First-principles data

With r2SCAN, we obtain for Co at infinite dilution in Ti6C5 in C2/m an enthalpy of solution of Co of 2.51 eV, an enthalpy of dissolution per Co atom at saturation of 2.51 eV and a volume change per Co solute atom of -3.8 Å3.